Simulation summary

## chalcopyrite CuBSe₂, temperature: 300
DFT (r2SCAN) results
lattice thermal conductivity along the c axis at 300 K (BTE, r2SCAN): 7.99 W/mK